Simulation summary

Calculations on Y3Pt2Au3 in P-62m with LDA yield a cell volume V of 160.9 Å³ and a number of atoms in the cell of 8.
With r²SCAN+D3(BJ)-ATM, we obtain for γ-NaAlO2 a cell volume V (16 atoms) of 196.6 Å³.
With r²SCAN+rVV10, we obtain for SrLa2Te3 in No. 164 a cell volume V of 209.2 Å³, a number of atoms in the cell of 6 and a volume per atom of 34.87 Å³.
With HISS+SOC, we obtain for Zn2SnSiAs3P in P1 a cell volume V of 179.3 Å³ and a number of formula units Z of 1.
With MACE-MPA-0 (machine-learned potential), we obtain for Ba2HfS4 in I4/mmm a cell volume V (14 atoms) of 389.0 Å³ and a volume per atom of 27.79 Å³.
Calculations on V6CoSi in No. 200 with r²SCAN yield a cell volume V (Z = 1) of 100.5 Å³ and a volume per atom of 12.56 Å³.
Calculations on Y4SiGeS2 in No. 65 with r²SCAN yield a cell volume V of 372.2 Å³ and a number of atoms in the cell of 16.
Calculations on Cd3AsCl3 in No. 6 with HSE06 yield a cell volume V (Z = 1) of 231.1 Å³.
With r²SCAN+rVV10, we obtain for Sc2O2Se in No. 164 a cell volume V of 71.00 Å³ and a number of atoms in the cell of 5.
With PBEsol, we obtain for MgAl2O4 spinel in Fd-3m a cell volume V of 532.5 Å³, a number of atoms in the cell of 56 and a volume per atom of 9.509 Å³.
Calculations on Fe8Ni12Al3B6 in No. 225 with r²SCAN yield a cell volume V (Z = 4) of 1168 Å³.
With r²SCANh, we obtain for Ca5Si2N6 in C2/c a cell volume V (52 atoms) of 734.2 Å³.